| crystal | space group | theory | result |
|---|---|---|---|
| BaAg2Si2 | I4/mmm | optB88-vdW | unit cell volume (Z = 2) 220.1 Å³ |
| ScYAl2O6 | No. 146 | MACE-MPA-0 (machine-learned potential) | unit cell volume (hexagonal axes, Z = 3) 326.2 Å³ |
| Li4GeO4 | Cmcm | rigid-ion Morse (force field) | unit cell volume (Z = 4) 353.0 Å³ |
| ScIn2GaO6 | No. 187 | PBE | unit cell volume (10 atoms) 125.8 Å³ |
| TaMo5 | P4/mmm | EAM (force field) | unit cell volume 95.68 Å³; number of atoms in the cell 6; volume per atom 15.95 Å³ |
| zinc-blende CdS | F-43m | MACE-MPA-0 (machine-learned potential) | unit cell volume (Z = 4) 210.4 Å³ |
| CoRhAl2 | P4/mmm | PBE | unit cell volume 50.37 Å³; number of formula units Z 1 |
| TaAlN2 | No. 156 | MACE-MPA-0 (machine-learned potential) | unit cell volume 47.22 Å³; number of atoms in the cell 4 |
| CoNi2Si6 | No. 71 | GFN1-xTB (tight binding) | unit cell volume 259.0 Å³; number of atoms in the cell 18 |
| In3GaSe2S2 | Cm | rVV10 | unit cell volume (16 atoms) 411.7 Å³ |
| tin selenide | No. 36 | r2SCAN+rVV10 | unit cell volume (Z = 4) 217.4 Å³; volume per atom 27.18 Å³ |
| VWS4 | No. 38 | rVV10 | unit cell volume 220.8 Å³; number of formula units Z 2 |